Q: What does HSE06 give for europium(II) fluoride (EuF2) (Fm-3m, no. 225)?
A: The computed E_g^dir is 2.64 eV.

Q: What does HSE06 give for Fr2TlVF6 (R-3m)?
A: The computed E_g^dir is 3.70 eV and the bandgap calculated with spin–orbit coupling (SOC) is 3.67 eV.

Q: What does HSE06 give for K4AgCl6 (P4/mnc, no. 128)?
A: The computed E_g^dir is 1.34 eV.

Task: estimate the r2SCAN result for nickel hexacyanoplatinate (NiPt(CN)6) (Fm-3m, no. 225).
Answer: computed E_g^dir 3.76 eV and bandgap calculated with spin–orbit coupling (SOC) 3.71 eV